Formula & Space group & Case & Functional & Result \\
\hline
tetragonal Ta & P4$_{2}$/mnm & - & r2SCAN meta-GGA & phonon-limited resistivity at 300 K along the best direction 168.66 μΩ cm \\
SrCaZn & Pnma & spin-orbit: if heavy & r2SCAN meta-GGA & phonon-limited resistivity at 300 K along the best direction 34.28 μΩ cm; ratio of the highest to the lowest resistivity by direction 1.61; phonon-limited resistivity at 77 K by Ziman's formula in r2SCAN, with any correction for spin-orbit coupling 9.40 μΩ cm; rise of the phonon-limited resistivity with temperature at 300 K in r2SCAN, with any correction for spin-orbit coupling 0.343 % per K; Drude lifetime of the electrons at 300 K in r2SCAN, with any correction for spin-orbit coupling 10.6 fs; plasma energy in r2SCAN, with any correction for spin-orbit coupling 3.24 eV \\
Mg$_{3}$GaN & Pm$\bar{3}$m & - & DFT (PBEsol) & phonon-limited resistivity at 300 K along the best direction 14.68 μΩ cm; ratio of the highest to the lowest resistivity by direction 1.00; phonon-limited resistivity at 77 K by Ziman's formula 1.85 μΩ cm; rise of the phonon-limited resistivity with temperature at 300 K 0.393 % per K; Drude lifetime of the electrons at 300 K 14.2 fs; plasma energy in PBEsol 4.84 eV \\
Ba$_{3}$Ge$_{2}$N$_{2}$ & P2$_{1}$/m & - & r2SCAN meta-GGA & phonon-limited resistivity at 300 K along the best direction 22.66 μΩ cm \\